Calculated properties

Task: estimate the r²SCAN result for LaRh4In (F-43m).
Answer: energy above hull 95 meV/atom, cohesive energy 5.13 eV/atom, states at Fermi level 1.13 per eV per atom, unenhanced Sommerfeld coefficient 16.02 mJ/(mol K²) and density 10.33 g/cm³

Task: estimate the r²SCAN result for Ba2RhPd4Sb3 (P-4m2).
Answer: energy above hull 119 meV/atom, cohesive energy 4.03 eV/atom, states at Fermi level 0.73 per eV per atom, unenhanced Sommerfeld coefficient 17.3 mJ/(mol K²), density 8.28 g/cm³ and formation energy with spin-orbit coupling -0.671 eV/atom

Task: estimate the r²SCAN result for Ba2Pd6AlGe (C2/m).
Answer: energy above hull 73 meV/atom, cohesive energy 4.28 eV/atom, states at Fermi level 0.36 per eV per atom, unenhanced Sommerfeld coefficient 8.6 mJ/(mol K²) and density 7.68 g/cm³

Task: estimate the r²SCAN result for Sr2Pd4Sn3As (P-4m2).
Answer: energy above hull 61 meV/atom, cohesive energy 4.00 eV/atom, states at Fermi level 0.44 per eV per atom, unenhanced Sommerfeld coefficient 10.3 mJ/(mol K²), density 7.56 g/cm³ and formation energy with spin-orbit coupling -0.734 eV/atom

Q: What does r2SCAN+rVV10 give for Ni2ScTe3 (P21/m)?
A: The energy above hull is 100 meV/atom, the cohesive energy is 4.20 eV/atom, the states at Fermi level is 0.66 per eV per atom, the unenhanced Sommerfeld coefficient is 9.36 mJ/(mol K²), the density is 6.31 g/cm³ and the formation energy with spin-orbit coupling is -0.600 eV/atom.

Task: estimate the r²SCAN result for Sc5MgAg6 (Immm).
Answer: energy above hull 9 meV/atom, cohesive energy 3.51 eV/atom, states at Fermi level 0.69 per eV per atom, unenhanced Sommerfeld coefficient 19.4 mJ/(mol K²) and density 6.31 g/cm³

Q: What does r²SCAN give for ZrTiMoPt (F-43m)?
A: The energy above hull is 88 meV/atom, the cohesive energy is 6.02 eV/atom, the states at Fermi level is 0.43 per eV per atom, the unenhanced Sommerfeld coefficient is 4.04 mJ/(mol K²), the density is 10.61 g/cm³ and the formation energy with spin-orbit coupling is -0.605 eV/atom.

Q: What does r²SCAN give for Ca5LaMg4 (P4/mmm)?
A: The energy above hull is 51 meV/atom, the cohesive energy is 2.16 eV/atom, the states at Fermi level is 0.84 per eV per atom, the unenhanced Sommerfeld coefficient is 19.7 mJ/(mol K²) and the density is 2.17 g/cm³.

Q: What does r²SCAN give for YHf2N3 (Immm)?
A: The energy above hull is 51 meV/atom, the cohesive energy is 7.11 eV/atom, the states at Fermi level is 0.24 per eV per atom, the unenhanced Sommerfeld coefficient is 3.48 mJ/(mol K²), the density is 10.87 g/cm³ and the formation energy with spin-orbit coupling is -1.903 eV/atom.

Q: What does r2SCAN+rVV10 give for Y4BiSb3 (Pm-3m)?
A: The energy above hull is 3 meV/atom, the cohesive energy is 4.87 eV/atom, the states at Fermi level is 0.10 per eV per atom, the unenhanced Sommerfeld coefficient is 1.92 mJ/(mol K²), the density is 6.44 g/cm³ and the formation energy with spin-orbit coupling is -1.335 eV/atom.

Q: What does r²SCAN give for AgZnGa6 (C2/m)?
A: The energy above hull is 103 meV/atom, the cohesive energy is 2.58 eV/atom, the states at Fermi level is 0.31 per eV per atom, the unenhanced Sommerfeld coefficient is 5.92 mJ/(mol K²) and the density is 6.74 g/cm³.

Task: estimate the r²SCAN result for YNiAl11 (C2/m).
Answer: energy above hull 83 meV/atom, cohesive energy 3.91 eV/atom, states at Fermi level 0.45 per eV per atom, unenhanced Sommerfeld coefficient 13.7 mJ/(mol K²) and density 3.45 g/cm³

Task: estimate the r²SCAN result for TaNi2Cu (I4/mmm).
Answer: energy above hull 55 meV/atom, cohesive energy 5.48 eV/atom, states at Fermi level 0.58 per eV per atom, unenhanced Sommerfeld coefficient 5.44 mJ/(mol K²), density 12.17 g/cm³ and formation energy with spin-orbit coupling -0.193 eV/atom

Task: estimate the r²SCAN result for Nb3P2 (Pnma).
Answer: energy above hull 33 meV/atom, cohesive energy 6.19 eV/atom, states at Fermi level 0.52 per eV per atom, unenhanced Sommerfeld coefficient 6.10 mJ/(mol K²) and density 7.11 g/cm³

Q: What does r²SCAN give for AuGaAl (F-43m)?
A: The energy above hull is 3 meV/atom, the cohesive energy is 3.64 eV/atom, the states at Fermi level is 0.28 per eV per atom, the unenhanced Sommerfeld coefficient is 1.98 mJ/(mol K²), the density is 8.90 g/cm³ and the formation energy with spin-orbit coupling is -0.391 eV/atom.

Q: What does r²SCAN give for CuAuBe4 (F-43m)?
A: The energy above hull is 0.0 meV/atom, the cohesive energy is 3.93 eV/atom, the states at Fermi level is 0.13 per eV per atom, the unenhanced Sommerfeld coefficient is 1.80 mJ/(mol K²), the density is 8.37 g/cm³ and the formation energy with spin-orbit coupling is -0.195 eV/atom.

Task: estimate the r²SCAN result for HfPdAuIn (F-43m).
Answer: energy above hull 68 meV/atom, cohesive energy 4.66 eV/atom, states at Fermi level 0.39 per eV per atom, unenhanced Sommerfeld coefficient 3.64 mJ/(mol K²), density 13.55 g/cm³ and formation energy with spin-orbit coupling -0.601 eV/atom

Task: estimate the r²SCAN result for ScPtZn11 (C2/m).
Answer: energy above hull 25 meV/atom, cohesive energy 2.26 eV/atom, states at Fermi level 0.34 per eV per atom, unenhanced Sommerfeld coefficient 10.4 mJ/(mol K²), density 8.23 g/cm³ and formation energy with spin-orbit coupling -0.263 eV/atom

Q: What does r²SCAN give for Mg16Al12Sb (Cm)?
A: The energy above hull is 50 meV/atom, the cohesive energy is 2.53 eV/atom, the states at Fermi level is 0.35 per eV per atom, the unenhanced Sommerfeld coefficient is 24.4 mJ/(mol K²), the density is 2.39 g/cm³ and the formation energy with spin-orbit coupling is -0.010 eV/atom.

Q: What does r²SCAN give for PrPd3S4 (Pm-3n)?
A: The energy above hull is 0.0 meV/atom, the states at Fermi level is 0.44 per eV per atom, the unenhanced Sommerfeld coefficient is 8.24 mJ/(mol K²) and the density is 6.34 g/cm³.

Task: estimate the r²SCAN result for Pd3CuZn2 (Cmmm).
Answer: energy above hull 7 meV/atom, cohesive energy 3.66 eV/atom, states at Fermi level 0.30 per eV per atom, unenhanced Sommerfeld coefficient 4.20 mJ/(mol K²) and density 10.43 g/cm³

Q: What does r²SCAN give for SrMg3Sn2 (C2/m)?
A: The energy above hull is 51 meV/atom, the cohesive energy is 2.65 eV/atom, the states at Fermi level is 0.33 per eV per atom, the unenhanced Sommerfeld coefficient is 4.62 mJ/(mol K²), the density is 4.01 g/cm³ and the formation energy with spin-orbit coupling is -0.414 eV/atom.

Q: What does r²SCAN give for CaMnZnP (P4/nmm)?
A: The energy above hull is 138 meV/atom, the cohesive energy is 3.18 eV/atom, the states at Fermi level is 0.47 per eV per atom, the unenhanced Sommerfeld coefficient is 4.48 mJ/(mol K²) and the density is 3.96 g/cm³.

Task: estimate the r²SCAN result for Rh5CuGa6 (Immm).
Answer: energy above hull 50 meV/atom, cohesive energy 4.60 eV/atom, states at Fermi level 0.37 per eV per atom, unenhanced Sommerfeld coefficient 10.4 mJ/(mol K²) and density 10.2 g/cm³